compound & symmetry & theory & remark & SrO–SrS mixing energy (Fm-3m endmembers as reference) [meV atom⁻¹] \\
\hline
Sr2SO & P4/mmm & PET-OMAD-S+D3(BJ) (machine-learned potential) & doubtful: the cell and its end members may not have kept one structure & 251.7 \\